Simulation summary

Crystal & Space group & Theory & Result \\
\hline
In6CrO12 & R-3 & r2SCAN & ρ$_{calc}$ 6.84 g/cm^3; energy above the convex hull of competing phases 92 meV per atom; cohesion energy 4.45 eV/atom \\
Ni$_2$La$_5$Te$_2$ & Cmcm, #63 & PBE & ρ$_{calc}$ 6.84 g/cm^3; energy above the convex hull of competing phases 47 meV per atom; cohesion energy 4.76 eV/atom; total DOS at the Fermi energy 1.14 per eV per atom \\
PtK$_2$Br$_4$ & P4/mmm, #123 & r²SCAN+rVV10 & ρ$_{calc}$ 4.33 g/cm^3; energy above the convex hull of competing phases 36 meV per atom; cohesion energy 3.25 eV/atom \\
Cd$_2$AgAuMg$_2$ & P$\bar{6}$m2, #187 & PBE & ρ$_{calc}$ 7.968 g/cm^3; average nearest-neighbour interatomic distance 2.846 angstrom; cell parameter a 4.801 angstrom; lattice constant c 6.037 angstrom; mean Cd–neighbor distance (11 nearest neighbors) 3.026 angstrom \\